Computed values

Calculations on orthorhombic SrPd3Ge2 [Imma, orthorhombic] with DFT (r2SCAN) yield a permittivity at 633 nm (ε1) of 3.4 and a permittivity at 633 nm (ε2) of 17.
With DFT (r2SCAN), we obtain for SrMg2GaGe [I4mm] a permittivity at 633 nm (ε1) of -1.6 and a permittivity at 633 nm (ε2) of 21.
Calculations on orthorhombic Mg2Zn2Sn [Cmmm, orthorhombic] with DFT (r2SCAN) yield a permittivity at 633 nm (ε1) of -9.2 and a permittivity at 633 nm (ε2) of 26.
With DFT (r2SCAN), we obtain for orthorhombic LaPd2Si [Cmcm, orthorhombic] a permittivity at 633 nm (ε1) of -3.9 and a permittivity at 633 nm (ε2) of 14.